Calculated properties

r2SCAN+rVV10 predicts that Bi4Zn2Sr3 in C2/m has a bare Drude plasma energy of 2.64 eV, a minimum Drude plasma frequency over polarization directions of 1.10 eV, a lowest bulk plasmon energy of 10.96 eV, a solar absorptance of an opaque sample of 53 %, a daylight transmittance of a 10 nm film of 30 % and a spectral width of the hyperbolic regime of 0.03 eV. r2SCAN gives Sr2AlIrO6 in Fm-3m a bare Drude plasma energy of 2.14 eV, a lowest bulk plasmon energy of 1.49 eV, a transparency window width above the plasmon energy of 0.75 eV, a solar absorptance of an opaque sample of 66 %, a daylight transmittance of a 10 nm film of 86 % and an absorptive part ε2 of the interband dielectric function averaged from 800 to 2500 nm of 7.0. r2SCAN gives Ca2Mg3Zn in P63/mmc a bare Drude plasma energy of 4.06 eV, a minimum Drude plasma frequency over polarization directions of 3.84 eV, a lowest bulk plasmon energy of 10.53 eV, a negative of the ratio of the real to the imaginary part of the permittivity at 633 nm of 1.6, a solar absorptance of an opaque sample of 24 % and a daylight transmittance of a 10 nm film of 36 %. r2SCAN predicts that Sn3Rh2NiMg3 in P-62m has a bare Drude plasma energy of 4.41 eV, a minimum Drude plasma frequency over polarization directions of 4.31 eV, a lowest bulk plasmon energy of 15.62 eV, a negative of the ratio of the real to the imaginary part of the permittivity at 633 nm of 0.55, a solar absorptance of an opaque sample of 38 % and a daylight transmittance of a 10 nm film of 36 %. r2SCAN predicts that Al3Ga3Y2 in R-3m has a bare Drude plasma energy of 3.50 eV, a minimum Drude plasma frequency over polarization directions of 3.30 eV, a lowest bulk plasmon energy of 14.39 eV, a negative of the ratio of the real to the imaginary part of the permittivity at 633 nm of 0.29, a solar absorptance of an opaque sample of 33 % and a daylight transmittance of a 10 nm film of 14 %. r2SCAN predicts that Al8Cu4Hf in I4/mmm has a bare Drude plasma energy of 4.23 eV, a minimum Drude plasma frequency over polarization directions of 4.12 eV, a lowest bulk plasmon energy of 16.54 eV, a negative of the ratio of the real to the imaginary part of the permittivity at 633 nm of 0.24, a solar absorptance of an opaque sample of 32 % and a daylight transmittance of a 10 nm film of 15 %. r2SCAN predicts that Sn4Cu4Sc3 in Immm has a bare Drude plasma energy of 3.03 eV, a minimum Drude plasma frequency over polarization directions of 2.32 eV, a lowest bulk plasmon energy of 14.24 eV, a solar absorptance of an opaque sample of 48 %, a daylight transmittance of a 10 nm film of 20 % and a spectral width of the hyperbolic regime of 0.00 eV. r2SCAN gives Pd3Cr in I4/mmm a bare Drude plasma energy of 4.62 eV, a minimum Drude plasma frequency over polarization directions of 4.13 eV, a lowest bulk plasmon energy of 8.15 eV, a negative of the ratio of the real to the imaginary part of the permittivity at 633 nm of 0.63, a solar absorptance of an opaque sample of 31 % and a daylight transmittance of a 10 nm film of 28 %. r2SCAN predicts that YZr3Rh4 in R-3m has a bare Drude plasma energy of 3.64 eV, a minimum Drude plasma frequency over polarization directions of 3.20 eV, a lowest bulk plasmon energy of 11.88 eV, a solar absorptance of an opaque sample of 43 %, a daylight transmittance of a 10 nm film of 28 % and a spectral width of the hyperbolic regime of 0.00 eV. r2SCAN predicts that Au2Ag2Pd5 in P-1 has a bare Drude plasma energy of 4.55 eV, a minimum Drude plasma frequency over polarization directions of 3.94 eV, a negative of the ratio of the real to the imaginary part of the permittivity at 633 nm of 0.41, a solar absorptance of an opaque sample of 35 %, a daylight transmittance of a 10 nm film of 27 % and a spectral width of the hyperbolic regime of 0.00 eV. r2SCAN predicts that Au6Ag2Mg in C2/m has a bare Drude plasma energy of 7.91 eV, a minimum Drude plasma frequency over polarization directions of 7.84 eV, a negative of the ratio of the real to the imaginary part of the permittivity at 633 nm of 3.0, a solar absorptance of an opaque sample of 19 %, a daylight transmittance of a 10 nm film of 47 % and a spectral width of the hyperbolic regime of 0.00 eV. r2SCAN gives ZnAuLa in Pnma a bare Drude plasma energy of 3.32 eV, a minimum Drude plasma frequency over polarization directions of 2.88 eV, a lowest bulk plasmon energy of 12.46 eV, a negative of the ratio of the real to the imaginary part of the permittivity at 633 nm of 0.71, a solar absorptance of an opaque sample of 34 % and a daylight transmittance of a 10 nm film of 35 %.